Simulation summary

triclinic La<sub>3</sub>Ba<sub>4</sub>F<sub>17</sub> (P1), H interstitial (H<sub>i</sub>), in the growth environment that most promotes this defect by r2SCAN with HSE06 band edges (remark: further charges may be stable) => formation energy with the Fermi level at midgap 1.49 eV